[GW (G0W0@PBE)] trigonal silver aluminum disulfide (P3m1, trigonal), uniaxial [0001] strain of +0.75%: calculated smallest direct gap = 2.828 eV [experiment: unstrained AgAlS2 (chalcopyrite, I-42d): band gap 3.13 eV]
[HSE06@PBE] B2NP (P-6m2), at 4.5 GPa: calculated smallest direct gap = 0.638 eV
[LDA (VWN)] trigonal ZnPbS2 (P3m1, trigonal): calculated smallest direct gap = 1.534 eV
[GFN1-xTB (tight binding)] β-carborundum: calculated smallest direct gap = 3.830 eV [experiment: smallest direct gap 6.0 eV (3C, 298 K)]
[r²SCAN] tetragonal ZnCdS2 (P-4m2, tetragonal), at 2 GPa: calculated smallest direct gap = 1.970 eV
[GW (G0W0@PBE)] trigonal GaBP2 (P3m1, trigonal): calculated smallest direct gap = 1.782 eV
[HSE06@PBE] antifluorite dilithium selenide, under uniaxial strain of +1.6% in the [001] direction, other dimensions fixed: calculated smallest direct gap = 4.324 eV
[PBE+D3(BJ)] CuAu-ordered AlGaN2 (P-4m2, tetragonal), (001)-plane biaxial strain: +2.4%, cell clamped out of plane: calculated smallest direct gap = 2.565 eV
[GW (G0W0@PBE)] C (Fd-3m): calculated smallest direct gap = 7.368 eV [experiment: smallest direct gap 7.3 eV (diamond, Γ25'v to Γ15c)]
[GW (G0W0@PBE)] HP3-silicon(IV) sulfide, -1.5% (001) biaxial strain: calculated smallest direct gap = 4.253 eV
[HSE06] hexagonal tripotassium bismuthide (P6_3/mmc, hexagonal), with the lattice vectors of K3Sb: calculated smallest direct gap = 0.635 eV
[PBEsol] layered RhLiO2: calculated smallest direct gap = 1.411 eV